Ag2Al2S3Se (No. 5) by DFT-HSE06 -> calculated energy band gap 2.96 eV
CsNb3Sb2Sn (No. 12) by r²SCAN+rVV10 -> calculated energy band gap 0.00 eV